{"compound": "rutile GeO2", "space_group": "P42/mnm", "system": "interstitial hydrogen atom neighboring silicon substituting for germanium", "method": "DFT-HSE06", "remark": "shallow levels aren't counted", "most favorable charge state for all EF from VBM to CBM [e]": 1}